Simulation summary

Formula; Space group; Case; Theory; Result
C2Fe2Sm; I4/mmm, tetragonal; biaxially strained by +1.5% in the (100) plane; PBEsol+DMFT; electronic heat capacity coefficient γ 7.225 mJ/(mol K²)
AsF3GaH2O4Rb; C2/c, monoclinic; -; r²SCAN; "vibrational entropy (50 K) 34 J/(mol K); vibrational entropy (100 K) 86 J/(mol K); vibrational entropy (200 K) 182 J/(mol K); vibrational entropy (298 K) 258 J/(mol K); vibrational entropy (600 K) 420 J/(mol K); vibrational entropy (1000 K) 556 J/(mol K)"
Zr8Pt3Ag; P4/mmm; -; r²SCAN; "energy above hull 38 meV/atom; cohesive energy 6.06 eV/atom; states at Fermi level 0.48 per eV per atom; unenhanced Sommerfeld coefficient 13.4 mJ/(mol K²); density 9.69 g/cm³; formation energy with spin-orbit coupling -0.595 eV/atom"
C4Fe4LaY3; I4mm, tetragonal; -; PBEsol+DMFT; electronic heat capacity coefficient γ 30.37 mJ/(mol K²)
AlHfPd6; P4/mmm, tetragonal; -; r²SCAN; "energy above hull 3 meV/atom; cohesive energy 5.09 eV/atom; states at Fermi level 0.32 per eV per atom; unenhanced Sommerfeld coefficient 6.00 mJ/(mol K²); density 11.56 g/cm³; formation energy with spin-orbit coupling -0.770 eV/atom"
ordered CuAlTe1.5S0.5; C2, monoclinic; -; r2SCAN+rVV10; "isochoric heat capacity (50 K) 33.2 J/(mol K); isochoric heat capacity (100 K) 60.8 J/(mol K); isochoric heat capacity (200 K) 84.4 J/(mol K); isochoric heat capacity (298 K) 92.0 J/(mol K); isochoric heat capacity (600 K) 97.6 J/(mol K); isochoric heat capacity (1000 K) 99.2 J/(mol K)"
Ba2IrO6Zn; Fm-3m, cubic; -; r²SCAN; "isochoric heat capacity (50 K) 45 J/(mol K); isochoric heat capacity (100 K) 107 J/(mol K); isochoric heat capacity (200 K) 175 J/(mol K); isochoric heat capacity (298 K) 207 J/(mol K); isochoric heat capacity (600 K) 237 J/(mol K); isochoric heat capacity (1000 K) 245 J/(mol K)"
BiIn2Te4; P4/nnc, tetragonal; -; r2SCAN+rVV10; "isochoric heat capacity (50 K) 98.0 J/(mol K); isochoric heat capacity (100 K) 144.9 J/(mol K); isochoric heat capacity (200 K) 165.9 J/(mol K); isochoric heat capacity (298 K) 170.8 J/(mol K); isochoric heat capacity (600 K) 173.6 J/(mol K); isochoric heat capacity (1000 K) 174.3 J/(mol K)"
AgCl7Pb2Rb; I-4m2, tetragonal; -; r2SCAN+rVV10; "energy above hull 118 meV/atom; cohesive energy 3.06 eV/atom; states at Fermi level 0.31 per eV per atom; unenhanced Sommerfeld coefficient 8.0 mJ/(mol K²); density 4.41 g/cm³; formation energy with spin-orbit coupling -1.248 eV/atom"
B4MnSc; P6/mmm, hexagonal; -; r²SCAN; "energy above hull 72 meV/atom; cohesive energy 5.97 eV/atom; states at Fermi level 0.27 per eV per atom; unenhanced Sommerfeld coefficient 3.84 mJ/(mol K²); density 4.50 g/cm³"
Hf4Ru5Ga; P4/mmm; -; r²SCAN; "energy above hull 7 meV/atom; cohesive energy 6.76 eV/atom; states at Fermi level 0.19 per eV per atom; unenhanced Sommerfeld coefficient 4.4 mJ/(mol K²); density 13.21 g/cm³; formation energy with spin-orbit coupling -0.796 eV/atom"
Ti2VBi; P4/mmm; -; PBEsol+DMFT; electronic heat capacity coefficient γ 11.304 mJ/(mol K²)